Computed values

BiSbSe3 (space group R3m, rhombohedral) was studied in PET-MAD-S 1.6+D3(BJ) (machine-learned potential), where its cell volume V (hexagonal axes) equals 418.3 Å³ and its number of atoms in the cell equals 15.